With r²SCAN, we obtain for tetragonal Ag4InGa4 intermetallic (P4_2/nmc, #137) a permittivity at 633 nm (ε1) of -20 and a permittivity at 633 nm (ε2) of 26.

With r²SCAN+rVV10 with HSE06 band edges, we obtain for monoclinic Ni3Sn4(100)/orthorhombic BaCO3(001) (remark: this method failed a lab check: a barrier's change between two metals on one substrate) an electron barrier of 2.45 eV and a hole barrier of 3.82 eV.

Calculations on orthorhombic TaGa3 intermetallic (Imm2, #44) with r²SCAN yield a mean Bader basin volume (Ta) of 16.5 Å³ and a mean Bader basin volume (Ga) of 16.1 Å³.

With r²SCAN, we obtain for cubic Ca2AgGe (calcium silver germanide) (Fm-3m, #225) a nearest neighbours (Ca–Ag) of 3.15 Å and a nearest neighbours (Ca–Ge) of 3.15 Å.